First-principles data

Task: estimate the r²SCAN result for triclinic SnZnCu<sub>2</sub>Se<sub>3</sub>S (P1) (remark: without LO-TO splitting).
Answer: highest-frequency Γ mode without LO–TO splitting 308 cm^-1

Task: estimate the PET-MAD-S 1.6 (machine-learned potential) result for orthorhombic B<sub>4</sub>PAsSb<sub>2</sub> (Pmm2) (at 2 GPa) (remark: without LO-TO splitting).
Answer: highest-frequency Γ mode without LO–TO splitting 746 cm^-1

Q: What does HSE06 give for trigonal ordered Ga<sub>2.5</sub>Al<sub>0.5</sub>NSb<sub>2</sub> (P3m1) (remark: without LO-TO splitting)?
A: The highest-frequency Γ mode without LO–TO splitting is 622 cm^-1.

Task: estimate the r2SCAN+U result for tetragonal Fe<sub>2</sub>Ba<sub>2</sub>As<sub>4</sub>O<sub>11</sub> (I4/mcm) (remark: without LO-TO splitting).
Answer: highest-frequency Γ mode without LO–TO splitting 879 cm^-1

Task: estimate the HISS result for Heusler InPd<sub>2</sub>Mg (lattice fixed to that of TiPd<sub>2</sub>In) (remark: without LO-TO splitting).
Answer: highest-frequency Γ mode without LO–TO splitting 256 cm^-1

Q: What does PBEsol give for tetragonal GaZnLa (P4/nmm) (remark: without LO-TO splitting)?
A: The highest-frequency Γ mode without LO–TO splitting is 186 cm^-1.

Task: estimate the HSE06 result for B2 AlNi (Pm-3m) (under uniaxial strain of +2% in the [110] direction) (remark: without LO-TO splitting).
Answer: highest-frequency Γ mode without LO–TO splitting 297 cm^-1

Task: estimate the r²SCAN result for YCo2B2 (I4/mmm) (remark: without LO-TO splitting).
Answer: highest-frequency Γ mode without LO–TO splitting 606 cm^-1

Task: estimate the LDA result for tetragonal Al<sub>2</sub>GeS (I-42d) (-0.5% equibiaxial strain in (110)) (remark: without LO-TO splitting).
Answer: highest-frequency Γ mode without LO–TO splitting 399 cm^-1

Q: What does PBEsol give for L10 ZnPt (P4/mmm) (remark: without LO-TO splitting)?
A: The highest-frequency Γ mode without LO–TO splitting is 206 cm^-1.

Task: estimate the MACE-MPA-0 (machine-learned potential) result for monoclinic Ga<sub>2</sub>InBSb<sub>4</sub> (Pm) ((001) biaxial strain, ε<sub>∥</sub> = +3%, ε<sub>⊥</sub> = 0) (remark: without LO-TO splitting).
Answer: highest-frequency Γ mode without LO–TO splitting 396 cm^-1

Q: What does MACE-MPA-0 (machine-learned potential) give for ZrTiZn4 (F-43m) (remark: without LO-TO splitting)?
A: The highest-frequency Γ mode without LO–TO splitting is 231 cm^-1.

Q: What does PBEsol give for tetragonal InAgI<sub>4</sub> (I-4) (at 3 GPa) (remark: without LO-TO splitting)?
A: The highest-frequency Γ mode without LO–TO splitting is 186 cm^-1.

Q: What does PBEsol+U give for RhF4 (Fdd2) (remark: without LO-TO splitting)?
A: The highest-frequency Γ mode without LO–TO splitting is 680 cm^-1.

Q: What does r²SCAN give for hexagonal NbKTe<sub>2</sub> (P-6m2) (remark: without LO-TO splitting)?
A: The highest-frequency Γ mode without LO–TO splitting is 254 cm^-1.

Task: estimate the HISS result for L12 CuAu<sub>3</sub> (shear strain of +1.2% between the [110] and [001] directions) (remark: without LO-TO splitting).
Answer: highest-frequency Γ mode without LO–TO splitting 158 cm^-1

Task: estimate the r²SCAN result for trigonal PdCaSeO<sub>6</sub> (P312) (remark: without LO-TO splitting).
Answer: highest-frequency Γ mode without LO–TO splitting 699 cm^-1

Q: What does BEEF-vdW give for rhombohedral ordered GaP<sub>0.5</sub>Sb<sub>0.5</sub> (R3m) (+2.4% equibiaxial strain in (0001)) (remark: without LO-TO splitting)?
A: The highest-frequency Γ mode without LO–TO splitting is 332 cm^-1.

Task: estimate the PBEsol result for Sb3AlAs4 (P3m1) (remark: without LO-TO splitting).
Answer: highest-frequency Γ mode without LO–TO splitting 390 cm^-1

Task: estimate the r²SCAN result for InGa2PSb2 (I-4m2) (remark: without LO-TO splitting).
Answer: highest-frequency Γ mode without LO–TO splitting 312 cm^-1

Q: What does r2SCAN+rVV10 give for FeOCl-type ZrNBr (remark: without LO-TO splitting)?
A: The highest-frequency Γ mode without LO–TO splitting is 656 cm^-1.

Task: estimate the r²SCAN result for orthorhombic InGa<sub>3</sub>NAs<sub>3</sub> (Pmm2) (remark: without LO-TO splitting).
Answer: highest-frequency Γ mode without LO–TO splitting 421 cm^-1

Task: estimate the r2SCAN+rVV10 result for rhombohedral NdTlS<sub>2</sub> (R-3m) (remark: without LO-TO splitting).
Answer: highest-frequency Γ mode without LO–TO splitting 261 cm^-1

Task: estimate the r²SCAN result for BeHgGe2As4 (I-42m) (remark: without LO-TO splitting).
Answer: highest-frequency Γ mode without LO–TO splitting 504 cm^-1

Q: What does r2SCAN+D4 give for orthorhombic perovskite GaNdO<sub>3</sub> (remark: without LO-TO splitting)?
A: The highest-frequency Γ mode without LO–TO splitting is 704 cm^-1.

Q: What does PET-OMAD-S (machine-learned potential) give for monoclinic BiScO<sub>3</sub> (Cc) (+1.5% equibiaxial strain in (001)) (remark: without LO-TO splitting)?
A: The highest-frequency Γ mode without LO–TO splitting is 637 cm^-1.

Q: What does PET-MAD-S 1.6 (machine-learned potential) give for Ba2IrRhNb2F2 (P-4m2) (remark: without LO-TO splitting)?
A: The highest-frequency Γ mode without LO–TO splitting is 210 cm^-1.

Task: estimate the r2SCAN+rVV10 result for KCdZnCl5 (C2/c) (remark: has imaginary modes; without LO-TO splitting).
Answer: highest-frequency Γ mode without LO–TO splitting 328 cm^-1

Q: What does r²SCAN give for MnNiSn (P63/mmc) (remark: without LO-TO splitting)?
A: The highest-frequency Γ mode without LO–TO splitting is 247 cm^-1.

Q: What does PBEsol give for monoclinic Ga<sub>2</sub>Li<sub>2</sub>SiS<sub>6</sub> (Cc) (remark: without LO-TO splitting)?
A: The highest-frequency Γ mode without LO–TO splitting is 576 cm^-1.

Task: estimate the PET-MAD-S 1.6 (machine-learned potential) result for monoclinic ZnGeAsSb (Cc) (remark: without LO-TO splitting).
Answer: highest-frequency Γ mode without LO–TO splitting 253 cm^-1

Q: What does r²SCAN give for orthorhombic In<sub>3</sub>Nb<sub>2</sub>HfTi<sub>6</sub> (Cmmm) (remark: without LO-TO splitting)?
A: The highest-frequency Γ mode without LO–TO splitting is 246 cm^-1.